First-principles data

- B2CrO6Y (space group No. 148): r2SCAN+U convex hull distance ΔE_hull 14 meV per atom, mass per unit volume 4.21 g/cm³
- Co(H2PO4)2·2H2O (space group No. 14): r2SCAN+U+rVV10 convex hull distance ΔE_hull 0.0 meV per atom, mass per unit volume 2.61 g/cm³
- As2CsGa2O7Rb (space group No. 44): r²SCAN convex hull distance ΔE_hull 1 meV per atom, atomisation energy per atom 4.36 eV per atom, mass per unit volume 4.16 g/cm³
- C7H14N4OS (space group No. 2): r2SCAN+rVV10 convex hull distance ΔE_hull 237 meV per atom, atomisation energy per atom 4.26 eV per atom, mass per unit volume 1.38 g/cm³
- Rb3Se2Te2V (space group No. 42): r2SCAN+rVV10 convex hull distance ΔE_hull 58 meV per atom, atomisation energy per atom 3.29 eV per atom, mass per unit volume 3.97 g/cm³, formation energy with SOC -1.059 eV per atom
- C14H12CdN4O5S2 (space group No. 15): r2SCAN+rVV10 convex hull distance ΔE_hull 228 meV per atom, atomisation energy per atom 4.95 eV per atom, mass per unit volume 1.91 g/cm³
- CaBi2F8 (space group I4/mmm): r²SCAN convex hull distance ΔE_hull 72 meV per atom, atomisation energy per atom 4.23 eV per atom, mass per unit volume 5.85 g/cm³, formation energy with SOC -2.873 eV per atom
- BrCl3Os (space group No. 14): r2SCAN+rVV10 convex hull distance ΔE_hull 57 meV per atom, atomisation energy per atom 3.32 eV per atom, mass per unit volume 4.98 g/cm³, formation energy with SOC -0.524 eV per atom